Simulation summary

* Cs7Tl5In2 (Cm, #8): PBE net magnetic moment 0.00 μB per formula unit
* zircon-type ScVO4: PBEsol magnetic moment 0.00 μB/formula unit
* Na2Rh (Fm-3m): WC+SOC (remark: another spin order may be lower) total magnetic moment 0.68 μB per formula unit
* LiSc2MoSi2 (P21/m): r²SCAN net moment 0.00 μB/formula unit
* CdAl2SiP4 (I-42m, #121): r²SCAN magnetic moment 0.00 μB/formula unit
* BaSn3 (P63/mmc, #194): r²SCAN+rVV10 net moment 0.00 μB/formula unit
* AcVO3 (Pm-3m, #221): r²SCAN net magnetisation per formula unit 0.00 μB
* (N3S4)(Br3) (Cmcm, #63): r²SCAN+D4 total spin moment 0.00 μB per formula unit
* BaPb2S3 (P-3m1): r²SCAN+rVV10 magnetic moment per formula unit 0.00 μB
* RhGeO4 (I41md, #109): r²SCAN net moment 1.00 μB/formula unit
* Na5TlC12(BH4)2 (P-3m1, #164): r²SCAN+rVV10 net magnetic moment 0.00 μB/formula unit
* Rb3Y2Ta3O12 (Cm, #8): r²SCAN magnetic moment per formula unit 0.00 μB
* Ba2CrMnO6 (Fm-3m, #225): PBE+U total magnetic moment per formula unit 1.0 μB
* Nb3Ru2 (P4/mmm, #123): r²SCAN net magnetic moment 0.00 μB per formula unit
* Ba3AlO3NH2 (Pnma, #62): r²SCAN+rVV10 total magnetic moment per formula unit 0.00 μB
* Y5Ir3 (P63/mcm, #193): r²SCAN net magnetic moment 0.00 μB per formula unit
* SrIn5O8 (F-43m, #216): r²SCAN magnetic moment per formula unit 0.00 μB
* CrMnPd4Ga2 (P4/mmm, #123): r²SCAN total spin moment 0.39 μB/formula unit
* MoPtAl6 (Pmn21, #31): r²SCAN net magnetisation per formula unit 0.00 μB
* MoB2 (R-3m, #166): PBEsol magnetic moment per formula unit 0.00 μB
* GaSbSeS2 (Cmc21, #36): rev-vdW-DF2 total magnetic moment per formula unit 0.00 μB
* CdGa2SiAs4 (I-42m, #121): r²SCAN+rVV10 net moment per formula unit 0.00 μB
* Cr2AuSe4 (Fd-3m): LDA net moment 5.21 μB/formula unit
* Eu2Ni12As4P3 (P-6): PBE+U net magnetisation per formula unit 0.08 μB